First-principles data

[rev-vdW-DF2] orthorhombic GeBi2 [No. 55]: volume of the unit cell = 789.8 Å³, number of atoms in the cell = 24
[DFT-PBEsol] orthorhombic Ni3Cu2Ga [No. 65]: volume of the unit cell = 133.2 Å³, number of atoms in the cell = 12, volume per atom = 11.10 Å³
[DFT-PBEsol] beta-Sn3N4 [No. 176]: volume of the unit cell (14 atoms) = 232.1 Å³
[GFN1-xTB (tight binding)] trigonal Ge3Sn [No. 156]: volume of the unit cell (8 atoms) = 209.8 Å³, volume per atom = 26.23 Å³
[MACE-MPA-0+D3(BJ) (machine-learned potential)] tetragonal Ba2TiSnO6 [No. 123]: volume of the unit cell = 135.6 Å³, number of atoms in the cell = 10, volume per atom = 13.56 Å³
[r2SCAN+D4] rhombohedral CdCl2 [No. 166]: volume of the unit cell (hexagonal axes) = 225.8 Å³, number of formula units Z = 3
[r2SCAN+rVV10] hexagonal NaNbTe2 [No. 194]: volume of the unit cell = 200.8 Å³, number of atoms in the cell = 8
[DFT-r2SCAN] monoclinic AlBO3 [No. 12]: volume of the unit cell = 150.2 Å³, number of atoms in the cell = 20
[SevenNet-l3i5 (machine-learned potential)] RuRh2Al3 [P-3m1]: volume of the unit cell (6 atoms) = 81.12 Å³
[SevenNet-0 (machine-learned potential)] monoclinic Sc2Cd3SnO8 [No. 8]: volume of the unit cell = 404.5 Å³, number of atoms in the cell = 28, volume per atom = 14.45 Å³
[PBE+D3(BJ)] trigonal SnWS2Se2 [No. 156]: volume of the unit cell = 125.4 Å³, number of atoms in the cell = 6
[DFT-r2SCAN] orthorhombic NaAgPO4 [No. 49]: volume of the unit cell (Z = 2) = 205.9 Å³